First-principles data

* gamma-silver sulfide iodide: r²SCAN spontaneous polarization P_s 12.1 μC/cm², barrier height for polarisation switching, upper bound 10.2 meV per atom, polar double-well depth (upper bound) 10.2 meV per atom, ideal polarisation reversal field (upper limit) 9.1 MV/cm, excess energy of the non-polar reference phase over the polar crystal 10.2 meV per atom
* Sr₂InGaS₅ (Cmc2₁): r²SCAN spontaneous polarization P_s 35.7 μC/cm², barrier height for polarisation switching, upper bound 156 meV per atom, polar double-well depth (upper bound) 147 meV per atom, ideal polarisation reversal field (upper limit) 71.8 MV/cm, excess energy of the non-polar reference phase over the polar crystal 147 meV per atom